Q: What does hybrid DFT (HSE06) give for PbZn3S4 (space group P-43m)?
A: The CBM effective mass is 0.35 mₑ.

Task: estimate the DFT (r2SCAN) result for Y3MgC (space group Pm-3m).
Answer: logarithmic derivative of the magnetic moment with respect to volume -0.24 and modulus of hydrostatic compression 70.1 GPa

Task: estimate the DFT (r2SCAN) result for K3LuV2O8 (space group P-3m1).
Answer: strongest infrared line wavenumber 763 cm-1, infrared intensity I_IR of the strongest IR-active phonon 6229 km/mol, summed IR intensity ΣI_IR 10845 km/mol and highest infrared-active longitudinal optical mode frequency 1011 cm-1

Task: estimate the r²SCAN+rVV10 with HSE06 band edges result for a F dopant on a S site in RbDyS2 (space group R-3m) (in the growth that favours it most).
Answer: midgap formation energy -0.27 eV

Task: estimate the DFT-PBEsol result for SrNiAl2 (space group Cmcm).
Answer: mean atomic volume 20.2 Å³ per atom

Task: estimate the hybrid DFT (HSE06) result for CdSe (space group R3m).
Answer: calculated E_g^dir 1.520 eV
When CdSe (P63mc) is measured, the band gap is 1.8 eV (0 K).

Task: estimate the r²SCAN+rVV10 result for Hg2SIBr (space group C2/m).
Answer: convex hull distance ΔE_hull 55 meV/atom, cohesive energy of the solid 1.83 eV per atom, ρ_calc 6.84 g cm⁻³ and formation energy with SOC -0.336 eV per atom

Q: What does DFT (r2SCAN) give for ZrNb(PO4)3 (space group R3c) (remark: signs depend on the cell's orientation)?
A: The r33^ion is 1.64 pm/V, the r22^ion is -0.41 pm/V, the r13^ion is -0.19 pm/V and the r51^ion is 0.41 pm/V.

Q: What does r²SCAN with HSE06 band edges give for a La dopant on a Ca site in Ca2ZrTiSi2O10 (space group P-1) (remark: further charges may be stable)?
A: The emission linewidth at 300 K for hole capture by the 0 charge state is 0.70 eV.

Task: estimate the r²SCAN+rVV10 result for a film of Al3Sc (111) on Ta2Si (101).
Answer: ideal work of separation 3.28 J/m^2, effective work of adhesion min(W_sep, 2γ_metal) 3.00 J/m^2, Young contact angle θ_Y 0 deg and interface spacing 1.98 Å

Q: What does r²SCAN+rVV10 give for Ca2Bi (space group I4/mmm)?
A: The Wulff shape elongation is 1, the flatness of the equilibrium crystal shape is 1.099, the largest {hkl} Wulff area fraction is 30 %, the mean specific surface energy of the Wulff polyhedron is 0.69 J/m^2, the formation energy E_f of 5 nm NPs is -0.757 eV per atom and the degree of sphericity of the equilibrium crystal habit is 0.93.

Q: What does DFT (r2SCAN) give for the NaSrHfSbO6 (210) surface (space group F-43m) (remark: may be polar)?
A: The surface energy per unit area is 1.68 J/m^2.